Calculated properties

formula & space group & case & method & remark & result \\
\hline
SrGaGe3 & P21/m & - & DFT-r2SCAN & - & Sr 4d projected DOS at the Fermi level (states/eV per Sr atom) 0.30; Ga 4s projected DOS at the Fermi level (states/eV per Ga atom) 0.064; Ga 4p projected DOS at the Fermi level (states/eV per Ga atom) 0.10; Ge 4s projected DOS at the Fermi level (states/eV per Ge atom) 0.047; Ge 4p projected DOS at the Fermi level (states/eV per Ge atom) 0.29 \\
ZnSe2O5 & Pbcn & - & DFT-r2SCAN & - & Fröhlich α (electrons) 3.67; polaron binding energy for electrons 202 meV; polaron-renormalized electron effective mass 3.9 m₀; hole Fröhlich coupling constant 3.58; hole-polaron binding energy E_b 197 meV; m_pol (holes) 3.7 m₀ \\
Mn2RhPt(100) & I4/mmm & - & DFT-r2SCAN & - & vacuum work function 4.55 eV \\
MgPd3Au3(10-10) & P63/m & 12.8 Å slab & DFT-r2SCAN & - & average nearest-neighbor distance 2.738 angstrom; distance between the top and bottom atomic planes of the slab 11.95 angstrom; separation of the closest pair of atoms 2.655 angstrom \\
CsTlO2 & R-3m & - & DFT-r2SCAN & - & mean on-site force constant Φ_ii of Cs 65 N/m; mean on-site force constant Φ_ii of Tl 154 N/m; mean on-site force constant Φ_ii of O 90 N/m \\
GaAl3N2Bi2 & Cmm2 & in the GaAl3N2Sb2 lattice & DFT-PBEsol & - & lowest optical-branch frequency at the BZ center (negative for an imaginary mode) -98.71 cm⁻¹ \\
MnHf3Se8 & R-3m & - & r2SCAN+rVV10 & - & Mn 3d projected DOS at the Fermi level (states/eV per Mn atom) 0.20; Hf 5d projected DOS at the Fermi level (states/eV per Hf atom) 0.037; Se 4p projected DOS at the Fermi level (states/eV per Se atom) 0.19 \\
melt-quenched amorphous Ta0.31Ti0.31Bi0.17Te0.21O2.07 & - & - & r2SCAN+rVV10 & a learned potential made the glass; this method failed its lab check; its conductivities tend to be low & Allen-Feldman thermal conductivity at 300 K 0.658 W m-1 K-1; 300 K thermal diffusivity 0.294 mm²/s \\